First-principles data

r²SCAN run on Ga₂Ge₂O₇ (space group P2₁/c) finished: energy above hull = 56 meV/atom, cohesive energy = 4.91 eV/atom, density = 5.02 g/cm³
r²SCAN run on ScCo₃ (space group P6₃/mmc) finished: energy above hull = 15 meV/atom, cohesive energy = 4.74 eV/atom, density = 6.93 g/cm³
r2SCAN+rVV10 run on TlAu₃O₆ (space group C2/m) finished: energy above hull = 0.0 meV/atom, cohesive energy = 3.49 eV/atom, density = 10.51 g/cm³, formation energy with spin-orbit coupling = -0.413 eV/atom
r2SCAN+U run on CsCoF4 (space group P-1) finished: energy above hull = 31 meV/atom, density = 4.16 g/cm³